First-principles data

HSE gives Cu$_{2}$ZnIn$_{2}$Se$_{3}$S$_{2}$ (Cm) a volume of the unit cell (Z = 2) of 463.4 Å³ and a volume per atom of 23.17 Å³.

GGA-PBEsol gives Al (Fm-3m) a cell volume V of 65.76 Å³ and a number of atoms in the cell of 4.

SevenNet-l3i5 (machine-learned potential) gives SnPbZrNbO$_{6}$ (Imm2) a conventional cell volume of 292.6 Å³, a number of formula units Z of 2 and a volume per atom of 14.63 Å³.

GGA-PBEsol gives BaScGeF (P4/nmm) a cell volume V (Z = 2) of 196.9 Å³.

r²SCAN predicts that Fe5Co (P-1) has a cell volume (Z = 1) of 69.31 Å³.

r²SCAN predicts that Ho$_{3}$Pd$_{8}$Bi$_{4}$ (Fm$\bar{3}$m) has a unit-cell volume (120 atoms) of 2426 Å³ and a volume per atom of 20.22 Å³.

r²SCAN gives Sc$_{4}$NiZnAlGa (R3m) a volume of the unit cell (hexagonal axes, 24 atoms) of 435.8 Å³.

r²SCAN predicts that Li$_{2}$RhIr (P$\bar{6}$m2) has a unit cell volume of 52.76 Å³ and a number of formula units Z of 1.

optB86b-vdW predicts that indium (Fm$\bar{3}$m) has a unit cell volume of 106.2 Å³ and a number of atoms in the cell of 4.

r2SCAN+rVV10 gives Ca$_{3}$SbP (Pnma) a volume of the unit cell (20 atoms) of 607.2 Å³ and a volume per atom of 30.36 Å³.

SevenNet-l3i5 (machine-learned potential) gives CoNiSi4 (C2/m) a cell volume of 311.3 Å³, a number of formula units Z of 4 and a volume per atom of 12.97 Å³.

r²SCAN predicts that SrAgAl6 (P4/mmm) has a conventional cell volume (8 atoms) of 165.8 Å³.

GGA-PBEsol predicts that CuCdSn$_{2}$Sb$_{4}$ (I$\bar{4}$) has a unit cell volume of 503.5 Å³ and a number of atoms in the cell of 16.

r2SCAN+rVV10 gives Sr2AuBi (Fm-3m) a unit cell volume of 494.9 Å³ and a number of formula units Z of 4.

r2SCAN+SOC predicts that CuGaSn (P4/nmm) has a unit-cell volume of 114.0 Å³ and a number of atoms in the cell of 6.

optB88-vdW gives TaSnSSe$_{3}$ (P3m1) a cell volume V of 143.0 Å³ and a number of formula units Z of 1.